Computed values

[BEEF-vdW] Ru2BiScO6 in R3, rhombohedral, neutral native oxygen interstitial, supercell size: 30 atoms, reference: pure elements (remark: doubtful: it includes the strain energy of another functional's geometry): ΔE_f = -0.32 eV
[GGA-PBEsol] Pt3Te8 in R-3, rhombohedral, neutral tellurium vacancy (2-fold site), 33-atom host supercell, Te-rich regime: ΔE_f = 1.24 eV
[HSE06] Bi2SnZr6 in P31m, trigonal, neutral zirconium vacancy (11-fold site), supercell size: 27 atoms, reference: pure elements (remark: doubtful: it includes the strain energy of another functional's geometry): ΔE_f = 2.15 eV
[r2SCAN+rVV10] AlZnAsS in R3m, rhombohedral, neutral zinc vacancy, Zn-rich growth conditions: ΔE_f = 3.28 eV
[HSE06] Pb2AsI in R3m, neutral Pb vacancy (6-fold site), 28-atom cell, from the pure elements (remark: doubtful: it includes the strain energy of another functional's geometry): ΔE_f = 1.51 eV
[GGA-PBEsol] ThS2 in Fm-3m, cubic, neutral thorium vacancy, 48-atom host supercell, S-rich regime: ΔE_f = 4.76 eV
[r²SCAN] AuTa14S2 in R-3, rhombohedral, neutral tantalum vacancy, Wyckoff position 18f (0.03, 0.76, 0.12), in the Ta-rich limit: ΔE_f = 2.43 eV
[LDA] Ga2In4P3Sb3 in P1, triclinic, neutral indium vacancy (site 1 of 4), supercell size: 36 atoms, reference: pure elements (remark: doubtful: it includes the strain energy of another functional's geometry): ΔE_f = 2.53 eV
[r²SCAN] Ni3CoSi4 in R3, rhombohedral, neutral antisite nickel on the silicon sublattice (next to 2 Co, 5 Ni and 6 Si), supercell size: 32 atoms, reference: pure elements: ΔE_f = -0.71 eV
[r²SCAN] orthorhombic ZnCu2SiSe4, neutral zinc vacancy, Zn-rich growth conditions: ΔE_f = 1.35 eV
[GGA-PBEsol] SnAlLa14 in P4/mmm, tetragonal, neutral lanthanum vacancy (site 2 of 5), supercell size: 32 atoms, reference: pure elements: ΔE_f = 1.44 eV
[HSE06] Nb3Ta5C4 in Cm, monoclinic, neutral carbon vacancy (next to 3 Nb and 3 Ta), supercell size: 36 atoms, reference: pure elements (remark: doubtful: it includes the strain energy of another functional's geometry): ΔE_f = 3.46 eV
[OFR2] La2Ca3 in R-3m, rhombohedral, neutral antisite lanthanum on the calcium sublattice (next to 12 Ca), 35-atom host supercell, Ca-rich regime (remark: doubtful: it includes the strain energy of another functional's geometry): ΔE_f = 0.37 eV
[GGA-PBEsol] MoTa2ZrS8 in Pmm2, orthorhombic, neutral tantalum vacancy (site 2 of 2), supercell size: 24 atoms, reference: pure elements (remark: doubtful: it includes the strain energy of another functional's geometry): ΔE_f = 6.28 eV
[HSE06] wurtzite-stannite CdCu2SiS4, neutral sulfur vacancy, S-rich growth conditions: ΔE_f = 2.76 eV
[optPBE-vdW] Ti3NTe in Cmcm, orthorhombic, neutral antisite tellurium on the titanium sublattice (site 1 of 2), supercell size: 30 atoms, reference: pure elements (remark: doubtful: it includes the strain energy of another functional's geometry): ΔE_f = 5.05 eV
[HSE06] SnPdPtRh in Pmmm, orthorhombic, neutral antisite palladium on the platinum sublattice, supercell size: 32 atoms, reference: pure elements (remark: doubtful: it includes the strain energy of another functional's geometry): ΔE_f = -0.01 eV
[r2SCAN+D4] AlIn3Zn2O8 in R-3m, rhombohedral, neutral native oxygen interstitial, supercell size: 28 atoms, reference: pure elements: ΔE_f = 1.65 eV
[r²SCAN] CuY4Te3 in Cmmm, orthorhombic, neutral copper vacancy, Cu-rich growth conditions: ΔE_f = 0.74 eV
[r²SCAN] Cs2SnSb2 in C2/c, neutral Sb vacancy, 30-atom cell, from the pure elements: ΔE_f = 1.21 eV
[HSE06] In2PSb in P-3m1, neutral In-on-P antisite (site 2 of 2), 36-atom cell, from the pure elements (remark: doubtful: it includes the strain energy of another functional's geometry): ΔE_f = 0.71 eV
[GGA-PBEsol] RhU2Si3 in P6/mmm, hexagonal, neutral carbon interstitial defect, supercell size: 36 atoms, reference: pure elements: ΔE_f = 0.62 eV
[MACE-MPA-0 (machine-learned potential)] InCu3Ag in P-1, triclinic, neutral antisite copper on the indium sublattice, supercell size: 30 atoms, reference: pure elements: ΔE_f = 0.22 eV
[r²SCAN] Cu16Mg6Si7 in Fm-3m, cubic, neutral silicon vacancy, Wyckoff position 4a at (0, 0, 0), Si-rich limit (remark: ends as Cu on Si's site beside a vacancy of Cu): ΔE_f = 1.44 eV